Calculated properties

F10Pb3 (C2/m)
functional: r²SCAN+rVV10
cell volume: 483.9 Å³
number of formula units Z: 2

Lu2N2P (I4/mmm)
functional: HSE06
cell volume (10 atoms): 157.7 Å³

C4Si3W (P3m1)
functional: r2SCAN
unit cell volume: 88.08 Å³
number of formula units Z: 1

GeN8Si4Sn (Pm)
functional: PET-OMat-S (machine-learned potential)
volume of the conventional unit cell (14 atoms): 167.1 Å³